{"formula": "Zr2NbCu", "sg": "P4/mmm", "xc": "r²SCAN", "CIE L*": 79, "CIELAB a* (+ red, − green)": 2, "b* coordinate in CIELAB colour space": 3, "CIELAB chroma C*": 4}